monoclinic Mn₃Fe₂O₂F₈ (P2₁) by r²SCAN+U → cell volume V 368.4 Å³, number of atoms in the cell 30
cubic Cr₃GaP (Pm3̄m) by PBEsol → cell volume V 75.43 Å³, number of formula units Z 1
hexagonal BP (P6̄m2) by GFN1-xTB (tight binding) → cell volume V 63.60 Å³, number of atoms in the cell 4, volume per atom 15.90 Å³
Ga2SeS (R3m) by PBE+D3(BJ) → cell volume V (hexagonal axes) 278.1 Å³, number of formula units Z 3
BaSrMg4O6 (C2/m) by PBEsol → cell volume V 293.6 Å³, number of formula units Z 2
tetragonal ordered Sr₀.₅Ca₀.₅NiSi (P4mm) by r2SCAN → cell volume V 119.2 Å³, number of atoms in the cell 6, volume per atom 19.87 Å³
monoclinic BaSr₂CaSe₃S (Pm) by optB88-vdW → cell volume V 243.9 Å³, number of formula units Z 1, volume per atom 30.48 Å³
orthorhombic BaPtCdSn₂ (Imm2) by optB88-vdW → cell volume V (10 atoms) 285.0 Å³
triclinic MgTl₂SeSTe₂ (P1) by MACE-MPA-0 (machine-learned potential) → cell volume V 235.6 Å³, number of atoms in the cell 7
InAl3SbAs3 (P3m1) by LDA → cell volume V (8 atoms) 199.9 Å³
trigonal Nd₂O₂(CN₂) (P3̄m1) by r²SCAN+D4 → cell volume V (Z = 1) 109.3 Å³
rhombohedral Ac₆ReO₁₂ (R3̄) by r2SCAN → cell volume V (hexagonal axes, 57 atoms) 1003 Å³
cubic Pb₂Tb₂O₇ (Fd3̄m) by r²SCAN+rVV10 → cell volume V 1211 Å³, number of formula units Z 8
D022 TiAl3 (I4/mmm) by BEEF-vdW → cell volume V 126.7 Å³, number of formula units Z 2, volume per atom 15.84 Å³
cubic Y₃Ni₆Ga₂ (Im3̄m) by PBE → cell volume V 702.7 Å³, number of formula units Z 4
tetragonal YCo₄Sn₆ (I4̄2m) by MACE-MPA-0 (machine-learned potential) → cell volume V 419.1 Å³, number of formula units Z 2